r2SCAN predicts that SnPt2Ba5 (space group No. 140) has a bulk modulus of elasticity of 28.0 GPa. r2SCAN predicts that CoSi64 (space group No. 215) has a bulk modulus of elasticity of 97.4 GPa. r2SCAN gives Y5Ir4Sn (space group P4/mmm) a bulk modulus of elasticity of 106 GPa. r2SCAN predicts that Ti2Nd2O7 (space group No. 4) has a bulk modulus of elasticity of 154 GPa. r2SCAN predicts that YScGe2O7 (space group C2) has a bulk modulus of elasticity of 130 GPa. r2SCAN predicts that Sr7ZrB6O18 (space group No. 148) has a bulk modulus of elasticity of 45.0 GPa. r2SCAN gives Ta4PdS8 (space group No. 194) a bulk modulus of elasticity of 72.2 GPa. r2SCAN+rVV10 gives NH4BeF3 (space group No. 14) a bulk modulus of elasticity of 10.3 GPa. r2SCAN+rVV10 predicts that BaZn2Sb2 (space group Pnma) has a bulk modulus of elasticity of 47.3 GPa. r2SCAN gives AuNi2La5 (space group No. 140) a bulk modulus of elasticity of 49.3 GPa. r2SCAN predicts that MgCa4Sr5 (space group No. 123) has a bulk modulus of elasticity of 15.2 GPa. r2SCAN gives InP4N7 (space group No. 31) a bulk modulus of elasticity of 118 GPa.